DFT results

At the r2SCAN level, LiLuPd2 in I4/mmm, tetragonal shows a conventional cell volume (Z = 2) of 136.0 Å³.
According to r2SCAN, CaMgYWO6 in Cm, monoclinic has a conventional cell volume (Z = 2) of 249.8 Å³.